Computed values

Cu₉In₁₁Se₂₀ (space group I4̄) by r2SCAN+rVV10 → average Cu Bader charge 0.42 e, average In Bader charge 1.05 e, average Se Bader charge -0.77 e
ScInSn (space group P21/c) by r2SCAN → magnitude of e²qQ/h at the In site 264 MHz, position of the highest-frequency peak in the indium NQR spectrum 41.0 MHz, electric field gradient Vzz at Sn -16.6 ×10²¹ V/m², electric field gradient asymmetry η at the tin nucleus 0.95